DFT results

triclinic NbP$_2$S$_6$ (P1, no. 1), 300 K by r2SCAN+rVV10 → median heat-carrier speed in the most thermally conductive direction 2.3 km/s, median relaxation time τ of the heat carriers in the direction of maximum thermal conductivity 15 ps
monoclinic UCuBaS$_4$ (P2$_1$/m, no. 11) by HSE → calculated band gap 0.68 eV
MoO3 (R3c) by r²SCAN → F$_{vib}$(50 K) 76 meV atom⁻¹, F$_{vib}$(100 K) 74 meV atom⁻¹, F$_{vib}$(200 K) 66 meV atom⁻¹, F$_{vib}$(298 K) 50 meV atom⁻¹, F$_{vib}$(600 K) -33 meV atom⁻¹, F$_{vib}$(1000 K) -196 meV atom⁻¹
Sn3Pb2Si3 (P3m1) by MS2 → cell volume per atom 30.4 Å³/atom